Simulation summary

1. Na3ErV2O8 [#14]: r²SCAN Raman shift Δν̃ of the most intense peak 856 cm-1, Raman peak area percent (strongest line) 23, absolute Raman efficiency of the dominant peak 120 ×10⁻⁹ per cm per sr, total Raman scattering efficiency S 510 ×10⁻⁹ per cm per sr, mean optical dielectric constant 3.24
2. ordered Sb2Se1.5S1.5 [#11]: r2SCAN+rVV10 and r2SCAN Raman shift Δν̃ of the most intense peak 311 cm-1, Raman peak area percent (strongest line) 12, absolute Raman efficiency of the dominant peak 12000 ×10⁻⁹ per cm per sr, total Raman scattering efficiency S 100000 ×10⁻⁹ per cm per sr, mean optical dielectric constant 12.35
3. GeS2 [I-42d]: r²SCAN Raman shift Δν̃ of the most intense peak 299 cm-1, Raman peak area percent (strongest line) 65, absolute Raman efficiency of the dominant peak 2100 ×10⁻⁹ per cm per sr, total Raman scattering efficiency S 3200 ×10⁻⁹ per cm per sr, mean optical dielectric constant 5.32
4. BaSrZnP2 [#36]: r2SCAN+rVV10 and r2SCAN Raman shift Δν̃ of the most intense peak 93 cm-1, Raman peak area percent (strongest line) 21, absolute Raman efficiency of the dominant peak 1100 ×10⁻⁹ per cm per sr, total Raman scattering efficiency S 5100 ×10⁻⁹ per cm per sr, mean optical dielectric constant 8.71
5. Ga3VO7 [#160]: r²SCAN Raman shift Δν̃ of the most intense peak 1014 cm-1, Raman peak area percent (strongest line) 26, absolute Raman efficiency of the dominant peak 140 ×10⁻⁹ per cm per sr, total Raman scattering efficiency S 540 ×10⁻⁹ per cm per sr, mean optical dielectric constant 3.88
6. In2(CN2)3 [#167]: r²SCAN Raman shift Δν̃ of the most intense peak 178 cm-1, Raman peak area percent (strongest line) 21, absolute Raman efficiency of the dominant peak 120 ×10⁻⁹ per cm per sr, total Raman scattering efficiency S 600 ×10⁻⁹ per cm per sr, mean optical dielectric constant 3.82
7. MgAl2O4 spinel [Fd-3m]: r²SCAN Raman shift Δν̃ of the most intense peak 409 cm-1, Raman peak area percent (strongest line) 72, absolute Raman efficiency of the dominant peak 13 ×10⁻⁹ per cm per sr, mean optical dielectric constant 2.90; vs measured: electronic permittivity = 2.96 (square of refractive index)
8. CsMoO2(NO3)3 [#5]: r²SCAN Raman shift Δν̃ of the most intense peak 91 cm-1, Raman peak area percent (strongest line) 8, absolute Raman efficiency of the dominant peak 59 ×10⁻⁹ per cm per sr, total Raman scattering efficiency S 700 ×10⁻⁹ per cm per sr, mean optical dielectric constant 2.50
9. KNO3 [R3m]: r²SCAN Raman shift Δν̃ of the most intense peak 138 cm-1, Raman peak area percent (strongest line) 57, absolute Raman efficiency of the dominant peak 150 ×10⁻⁹ per cm per sr, total Raman scattering efficiency S 260 ×10⁻⁹ per cm per sr, mean optical dielectric constant 2.17
10. alpha-NaFeO2-type SrHfN2 [R-3m]: r²SCAN Raman shift Δν̃ of the most intense peak 615 cm-1, Raman peak area percent (strongest line) 60, absolute Raman efficiency of the dominant peak 610 ×10⁻⁹ per cm per sr, total Raman scattering efficiency S 1000 ×10⁻⁹ per cm per sr, mean optical dielectric constant 8.57
11. AsTeS2 [P1]: r2SCAN+rVV10 and r2SCAN Raman shift Δν̃ of the most intense peak 153 cm-1, Raman peak area percent (strongest line) 61, absolute Raman efficiency of the dominant peak 240000 ×10⁻⁹ per cm per sr, total Raman scattering efficiency S 390000 ×10⁻⁹ per cm per sr, mean optical dielectric constant 7.81
12. ZnTa2O6 [#136]: r²SCAN Raman shift Δν̃ of the most intense peak 678 cm-1, Raman peak area percent (strongest line) 32, absolute Raman efficiency of the dominant peak 310 ×10⁻⁹ per cm per sr, total Raman scattering efficiency S 970 ×10⁻⁹ per cm per sr, mean optical dielectric constant 5.10